Calculated properties

Formula & Space group & Case & Functional & Calculated lowest direct bandgap [eV] \\
\hline
ThTeF2 & Pmmn & -1.6% uniaxial strain along [001] & PBEsol & 1.268 \\